r2SCAN predicts that Ba$_2$Ga$_2$Al (space group C2/m) has an average imaginary part of the interband relative permittivity (800–2500 nm) of 26. r²SCAN + SOC gives hole transport in rock-salt dysprosium arsenide (remark: The undoped crystal's own electrons and holes change the coefficient by 10 μV/K or more up to 10²⁰ per cm³ at 300 K, up to 10²¹ at 600 K and up to 10²¹ at 900 K, and the second set's often at heavier doping and lower temperature too. Those values, of which some even have their sign reversed, hang on the overlap, and on giving electrons and holes the same relaxation time. r2SCAN can close a real gap. In the DFT code and without spin-orbit coupling, HSE06 gives these bands no gap) a (S²σ/τ)_max at room temperature of 0.97 ×10¹⁰ W/(m K² s), a (S²σ/τ)_max at T = 600 K of 3.7 ×10¹⁰ W/(m K² s) and a (S²σ/τ)_max at T = 900 K of 7.4 ×10¹⁰ W/(m K² s). r2SCAN predicts that KCuF$_6$ (space group C2/m) has a m$_h$* (∥ b) of 2.8 m₀, a hole effective mass at 14° from the normal to the ab plane of 3.3 m₀ and a hole band mass in a direction inclined at 14° to [100] of 26 m₀. r²SCAN + SOC predicts that Zr$_2$FeCo$_3$ (space group R$\bar{3}$m) has a spin magnetisation of 0.71 T.